Calculations on Nb12O29 (C2/m) with r²SCAN yield an energy above hull of 0.0 meV/atom, a cohesive energy of 6.77 eV/atom, a states at Fermi level of 0.16 per eV per atom, an unenhanced Sommerfeld coefficient of 15.2 mJ/(mol K²) and a density of 4.55 g/cm³. Calculations on VTaAl₆ (P4/mmm) with PBEsol+DMFT yield an electronic heat capacity coefficient γ of 4.160 mJ/(mol K²). Calculations on Y₄GaC₂Bi (P6̄m2) with r²SCAN yield an energy above hull of 109 meV/atom, a cohesive energy of 5.21 eV/atom, a states at Fermi level of 0.20 per eV per atom, an unenhanced Sommerfeld coefficient of 3.68 mJ/(mol K²), a density of 6.16 g/cm³ and a formation energy with spin-orbit coupling of -0.604 eV/atom. Calculations on Tm₃ScV₄Ge₄ (P4mm) (double counting: fixed, bands: r2scan, kelvin: 600) with r2SCAN+DMFT at 600 K with a fixed double counting (remark: 4f levels left out) yield a magnetic ions' share of the states at the poorer edge of the gap by DMFT, taken as 0 if there is no gap or a wide band sets it of 0.00 % and an electronic heat capacity coefficient by DMFT of 55 mJ/(mol K²). Calculations on amorphous Si₀.₅B₀.₃K₀.₂O₁.₅₅ with r2SCAN+rVV10 (remark: a learned potential made the glass) yield a vibrational entropy at 300 K of 1.96 k_B per atom and a zero-point energy of 104 meV/atom. Calculations on Mg2Ni3Sn3 (P63/mcm) with r²SCAN yield an energy above hull of 119 meV/atom, a cohesive energy of 3.53 eV/atom, a states at Fermi level of 0.40 per eV per atom, an unenhanced Sommerfeld coefficient of 7.60 mJ/(mol K²), a density of 6.94 g/cm³ and a formation energy with spin-orbit coupling of -0.137 eV/atom. With r²SCAN, we obtain for SrCu₂In (R3̄m) an energy above hull of 72 meV/atom, a cohesive energy of 3.21 eV/atom, a states at Fermi level of 0.49 per eV per atom, an unenhanced Sommerfeld coefficient of 4.64 mJ/(mol K²) and a density of 5.91 g/cm³. With r2SCAN+rVV10, we obtain for Ag2Br3 (C2/m) an energy above hull of 3 meV/atom, a cohesive energy of 2.52 eV/atom, a states at Fermi level of 0.57 per eV per atom, an unenhanced Sommerfeld coefficient of 6.70 mJ/(mol K²) and a density of 5.83 g/cm³. Calculations on Ca₃Ag₂Ge (P3̄m1) with r²SCAN yield an energy above hull of 49 meV/atom, a cohesive energy of 3.10 eV/atom, a states at Fermi level of 0.33 per eV per atom, an unenhanced Sommerfeld coefficient of 4.68 mJ/(mol K²) and a density of 4.66 g/cm³. With PBEsol+DMFT, we obtain for CaIrCoSi₂ (I4̄m2) an electronic heat capacity coefficient γ of 4.225 mJ/(mol K²). With r²SCAN, we obtain for Ca₃CoC₄ (C2/m) an energy above hull of 93 meV/atom, a cohesive energy of 5.32 eV/atom, a states at Fermi level of 0.23 per eV per atom, an unenhanced Sommerfeld coefficient of 4.32 mJ/(mol K²) and a density of 3.11 g/cm³. Calculations on the (110) surface of TiPtAu (I4mm) (4.7 Å film) with PBEsol+DMFT yield an electronic heat capacity coefficient γ of 6.276 mJ/(mol K²). With r²SCAN, we obtain for CrPdAu₂ (P4/mmm) an energy above hull of 0.0 meV/atom, a cohesive energy of 3.76 eV/atom, a states at Fermi level of 0.39 per eV per atom, an unenhanced Sommerfeld coefficient of 3.72 mJ/(mol K²), a density of 14.06 g/cm³ and a formation energy with spin-orbit coupling of -0.163 eV/atom. Calculations on KMnPO3F3 (P21/c) with r2SCAN+U yield a vibrational entropy (50 K) of 16.2 J/(mol K), a vibrational entropy (100 K) of 55.8 J/(mol K), a vibrational entropy (200 K) of 132.3 J/(mol K), a vibrational entropy (298 K) of 192.6 J/(mol K), a vibrational entropy (600 K) of 323.1 J/(mol K) and a vibrational entropy (1000 K) of 430.2 J/(mol K). With r²SCAN, we obtain for Ru₂AlP (Cmcm) an energy above hull of 16 meV/atom, a cohesive energy of 5.56 eV/atom, a states at Fermi level of 0.26 per eV per atom, an unenhanced Sommerfeld coefficient of 2.44 mJ/(mol K²) and a density of 8.03 g/cm³. Calculations on Fe₂PdAl₂B₂ (Cmmm) with r²SCAN yield an energy above hull of 31 meV/atom, a cohesive energy of 5.18 eV/atom, a states at Fermi level of 0.27 per eV per atom, an unenhanced Sommerfeld coefficient of 4.41 mJ/(mol K²) and a density of 6.60 g/cm³. With r²SCAN, we obtain for Hf8Fe2Pt (C2/m) an energy above hull of 144 meV/atom, a cohesive energy of 6.15 eV/atom, a states at Fermi level of 0.74 per eV per atom, an unenhanced Sommerfeld coefficient of 19.2 mJ/(mol K²), a density of 13.49 g/cm³ and a formation energy with spin-orbit coupling of -0.160 eV/atom. With r2SCAN+rVV10, we obtain for Sn₄AsSe₆ (Cc) an energy above hull of 151 meV/atom, a cohesive energy of 3.28 eV/atom, a states at Fermi level of 0.40 per eV per atom, an unenhanced Sommerfeld coefficient of 10.3 mJ/(mol K²), a density of 5.47 g/cm³ and a formation energy with spin-orbit coupling of -0.259 eV/atom. With r²SCAN, we obtain for Ag₆Zn₇ (R3̄m) an energy above hull of 0.0 meV/atom, a cohesive energy of 2.17 eV/atom, a states at Fermi level of 0.22 per eV per atom, an unenhanced Sommerfeld coefficient of 6.8 mJ/(mol K²) and a density of 9.16 g/cm³. Calculations on Ba2AuAs (Fm-3m) with r2SCAN+rVV10 yield an isochoric heat capacity (50 K) of 67.2 J/(mol K), an isochoric heat capacity (100 K) of 89.2 J/(mol K), an isochoric heat capacity (200 K) of 96.8 J/(mol K), an isochoric heat capacity (298 K) of 98.4 J/(mol K), an isochoric heat capacity (600 K) of 99.6 J/(mol K) and an isochoric heat capacity (1000 K) of 99.6 J/(mol K). With r²SCAN, we obtain for FeB₂ (Pnma) an isochoric heat capacity (50 K) of 0.9 J/(mol K), an isochoric heat capacity (100 K) of 8.1 J/(mol K), an isochoric heat capacity (200 K) of 31.2 J/(mol K), an isochoric heat capacity (298 K) of 47.1 J/(mol K), an isochoric heat capacity (600 K) of 65.7 J/(mol K) and an isochoric heat capacity (1000 K) of 71.4 J/(mol K). With r²SCAN, we obtain for MgAuSb (F4̄3m) an energy above hull of 0.0 meV/atom, a cohesive energy of 3.04 eV/atom, a states at Fermi level of 0.13 per eV per atom, an unenhanced Sommerfeld coefficient of 0.93 mJ/(mol K²), a density of 8.38 g/cm³ and a formation energy with spin-orbit coupling of -0.501 eV/atom. Calculations on the (100) facet of LaCoNiAs₂ (I4̄m2) (4.1 Å film) with PBEsol+DMFT yield an electronic heat capacity coefficient γ of 14.850 mJ/(mol K²). Calculations on PtPd3Cu3 (R-3) with PBEsol+DMFT yield an electronic heat capacity coefficient γ of 11.802 mJ/(mol K²).